Calculated properties

Q: What does spin-polarised G₀W₀@HSE06 (with PBE+U's spin-orbit coupling added) give for β-manganese dioxide?
A: The splitting of the conduction edge between the spins by G0W0 from HSE06 with spin-orbit coupling is 0.00 eV, the band gap by G0W0 from HSE06 with spin-orbit coupling is 1.70 eV and the margin from the conduction edge up to the lowest empty d level by G0W0 from HSE06 with spin-orbit coupling is 0.00 eV.